crystal	space group	functional	result
OSrTeZn	P6_3mc	r²SCAN	low-frequency dielectric constant 10.9
CuY2Zn	P4/mmm	GGA-PBEsol	min. optical phonon freq. at Γ (imag. as negative) 98.81 cm⁻¹